According to rVV10, triclinic C$_{24}$H$_{16}$F$_4$I$_2$N$_2$ in P$\bar{1}$, #2 has a cell volume of 538.4 Å³ and a number of atoms in the cell of 48.
At the PBEsol level, tetragonal Zr$_5$ScFe$_4$Cu$_2$ in I4/mmm, #139 shows a cell volume (Z = 2) of 376.7 Å³.
According to MEAM (force field), tetragonal NiCu$_2$ in I4/mmm, #139 has a cell volume of 68.97 Å³ and a number of formula units Z of 2.
According to LAK, TiTa2AlC2 in P63/mmc has a cell volume (Z = 2) of 158.3 Å³.
At the r²SCAN level, TaW3B2 in Fmm2 shows a cell volume (24 atoms) of 301.4 Å³.
According to r²SCAN, tetragonal AlN in P4$_2$/mnm, #136 has a cell volume (Z = 4) of 86.44 Å³ and a volume per atom of 10.80 Å³.
According to r²SCAN, LiRa4Sb3O12 in Im-3m has a cell volume (Z = 2) of 586.8 Å³.
At the r2SCAN+U level, monoclinic MnTi$_3$O$_8$ in P2/m, #10 shows a cell volume of 279.8 Å³ and a number of formula units Z of 2.
According to r2SCAN+rVV10, orthorhombic LiFeN in Pnma, #62 has a cell volume of 133.0 Å³ and a number of formula units Z of 4.
According to PBE+D3(BJ)-ATM+SOC, Mo in Im-3m has a cell volume of 30.84 Å³ and a number of atoms in the cell of 2.
At the BEEF-vdW level, monoclinic InSiTe$_2$S in C2, #5 shows a cell volume (20 atoms) of 617.3 Å³.
At the r2SCAN+D4 level, B4PAs2Sb in R3m shows a cell volume (hexagonal axes, 24 atoms) of 338.4 Å³ and a volume per atom of 14.10 Å³.
According to r²SCAN, orthorhombic Rh$_3$Te$_2$ in Cmcm, #63 has a cell volume of 360.4 Å³ and a number of atoms in the cell of 20.
At the r2SCAN+D3(BJ) level, 2H-GaAs shows a cell volume (4 atoms) of 90.29 Å³.
According to SevenNet-0 (machine-learned potential), tetragonal W$_2$Ti in I4/mmm, #139 has a cell volume (6 atoms) of 95.56 Å³.
At the PBEsol level, Mn3NiN in Pm-3m shows a cell volume of 51.86 Å³ and a number of formula units Z of 1.
At the r²SCAN level, LiAgBi2I8 in C2/m shows a cell volume of 952.9 Å³ and a number of atoms in the cell of 24.
According to SevenNet-0 (machine-learned potential), trigonal W$_2$Ru$_7$Ni in P3m1, #156 has a cell volume (10 atoms) of 142.2 Å³.
According to r²SCAN, VRh5Pt6 in Immm has a cell volume of 345.8 Å³ and a number of formula units Z of 2.
According to vdW-DF2, TiAl3-type Pd$_3$In has a cell volume of 145.6 Å³, a number of atoms in the cell of 8 and a volume per atom of 18.20 Å³.
At the HISS level, VSbO5 in C2/c shows a cell volume (28 atoms) of 398.0 Å³.
According to HSE06, monoclinic In$_3$AlN$_2$SbP in Cm, #8 has a cell volume of 329.2 Å³ and a number of formula units Z of 2.
At the r²SCAN level, orthorhombic AgAuCuVTe$_4$ in P222, #16 shows a cell volume of 236.0 Å³ and a number of atoms in the cell of 8.
At the r²SCAN level, orthorhombic Ti$_4$CuO$_2$ in Cmcm, #63 shows a cell volume of 335.2 Å³ and a number of atoms in the cell of 28.
According to EAM (force field), tetragonal Pd$_9$Ni$_2$Au in P4/mmm, #123 has a cell volume of 173.3 Å³ and a number of atoms in the cell of 12.
At the MACE-MPA-0 (machine-learned potential) level, orthorhombic HfTi$_3$O$_8$ in Pmmm, #47 shows a cell volume of 134.5 Å³ and a number of atoms in the cell of 12.
At the r²SCAN level, tetragonal ScPt$_2$Cd in P4/mmm, #123 shows a cell volume of 69.61 Å³ and a number of formula units Z of 1.
According to PBEsol, cubic CaYHg$_2$ in Fm$\bar{3}$m, #225 has a cell volume of 398.1 Å³ and a number of formula units Z of 4.
According to r²SCAN, cubic NiAlP in F$\bar{4}$3m, #216 has a cell volume (12 atoms) of 160.2 Å³ and a volume per atom of 13.35 Å³.
At the r²SCAN level, BaSm2Ti3O10 in Cmcm shows a cell volume of 827.5 Å³ and a number of formula units Z of 4.
According to r²SCAN, monoclinic Li$_4$AlTiSi$_2$O$_8$(PO$_4$) in Cc, #9 has a cell volume of 874.4 Å³ and a number of formula units Z of 4.
At the r²SCAN level, Hf3Co2Cu2Sb4 in Cmm2 shows a cell volume (Z = 2) of 442.2 Å³ and a volume per atom of 20.10 Å³.